PbSnH2Cl8 (C2/m) by r2SCAN+rVV10 => nearest neighbours (H–Cl) 1.34 Å, nearest neighbours (Sn–Cl) 2.40 Å, nearest neighbours (Pb–Cl) 2.87 Å
C28H24N6 (P-1) by r2SCAN+rVV10 => nearest neighbours (C–H) 1.08 Å, nearest neighbours (C–N) 1.32 Å, nearest neighbours (C–C) 1.39 Å
Na4CaFe4(PO4)6 (C2) by r2SCAN+U => nearest neighbours (P–O) 1.50 Å, nearest neighbours (Fe–O) 1.95 Å, nearest neighbours (Na–O) 2.24 Å, nearest neighbours (Ca–O) 2.31 Å
Ba2La2Cu2Ti2O11 (P4/mmm) by r2SCAN+U => nearest neighbours (Ti–O) 1.84 Å, nearest neighbours (Cu–O) 1.98 Å, nearest neighbours (La–O) 2.52 Å, nearest neighbours (Ba–O) 2.81 Å
UTeSe (Pnma) by r2SCAN+rVV10 => nearest neighbours (U–Se) 2.90 Å, nearest neighbours (U–Te) 3.27 Å
Li3DyP2 (P-3m1) by r2SCAN => nearest neighbours (Li–P) 2.46 Å, nearest neighbours (Li–Li) 2.56 Å, nearest neighbours (Dy–P) 2.89 Å
La5Sn3As (P6_3/mcm) by r2SCAN => nearest neighbours (La–As) 2.98 Å, nearest neighbours (La–Sn) 3.37 Å
CaCu2GaF8 (C2/m) by r2SCAN => nearest neighbours (Ga–F) 1.89 Å, nearest neighbours (Cu–F) 1.95 Å, nearest neighbours (Ca–F) 2.19 Å
LaMgPd4Sn2 (R-3m) by r2SCAN => nearest neighbours (Mg–Pd) 2.63 Å, nearest neighbours (Pd–Sn) 2.69 Å, nearest neighbours (La–Pd) 3.18 Å
Rb5Pu3O12 (P-62m) by r2SCAN+U => nearest neighbours (Pu–O) 1.85 Å, nearest neighbours (Rb–O) 2.87 Å
Na3NdEr2Te6 (C2/m) by r2SCAN+rVV10 => nearest neighbours (Er–Te) 3.06 Å, nearest neighbours (Na–Te) 3.15 Å, nearest neighbours (Nd–Te) 3.15 Å
MgPd4P2 (Cmmm) by r2SCAN => nearest neighbours (P–P) 2.15 Å, nearest neighbours (Pd–P) 2.31 Å, nearest neighbours (Mg–Pd) 2.91 Å